DFT results

ZrSr6O8 (space group No. 225) by DFT (PBEsol) (remark: without LO-TO splitting) → highest zone-center phonon frequency 564 cm-1
Ni2Pt3 (space group No. 12) by HSE06 hybrid DFT → net magnetic moment 0.7 μB/atom